First-principles data

Task: estimate the DFT (PBEsol) result for CsSnF2Br in Cm.
Answer: volume of the conventional unit cell 297.1 Å³ and number of formula units Z 2

Task: estimate the hybrid DFT (HSE06) result for Li₂BeF₄ in Fd-3m.
Answer: unit-cell volume (Z = 8) 467.6 Å³

Task: estimate the hybrid DFT (HSE06) result for wurtzite-derived ZnSiN₂.
Answer: cell volume 164.9 Å³ and number of atoms in the cell 16

Q: What does rev-vdW-DF2 give for CuPt2Zn in I-4m2?
A: The cell volume V (Z = 2) is 113.7 Å³.

Q: What does PET-MAD-S 1.6+D3(BJ) (machine-learned potential) give for C₅H₅Cl₃GaN in P2₁/c?
A: The cell volume V is 882.3 Å³ and the number of atoms in the cell is 60.

Q: What does DFT (r2SCAN) give for PtIn₈O₈ in Fm-3m?
A: The volume of the conventional unit cell (Z = 4) is 1079 Å³ and the volume per atom is 15.87 Å³.

Q: What does DFT (PBEsol) give for AuSnSbTe₃ in P2₁/m?
A: The volume of the unit cell is 347.0 Å³ and the number of atoms in the cell is 12.

Task: estimate the r2SCAN+rVV10 result for SrAs in P-62m.
Answer: unit cell volume (Z = 6) 366.4 Å³ and volume per atom 30.53 Å³